Compound & Space group & System & Method & Percentage ratio of third-order to harmonic forces under classical thermal sampling & % of heat-carrying phonon scattering from 4ph processes & Percentage of κ_lat carried by phonon coherences \\
\hline
ordered Mg0.25Zn0.75S & No. 6 & temperature: 600 K & r²SCAN & 29 & 20 & 3 \\
DyNiSb & No. 216 & temperature: 300 K & r²SCAN & 14 & 8 & 1 \\
MgP & P42/mnm & at 300 K & r²SCAN & 20 & 7 & 1 \\
half-Heusler DyPdBi & - & temperature: 600 K & r²SCAN & 24 & 13 & 2 \\
zinc-blende InN & - & temperature: 600 K & r²SCAN & 25 & 18 & 1 \\
Mg2ScTaO6 & No. 146 & temperature: 600 K & r²SCAN & 20 & 6 & 16 \\
Y2WO6 & No. 136 & temperature: 300 K & r²SCAN & 15 & 7 & 7 \\